Simulation summary

tetragonal IrRh6In (P4/mmm, No. 123) by r2SCAN (remark: doubtful: two programs disagree under PBEsol) => extinction coefficient at 589 nm 5.616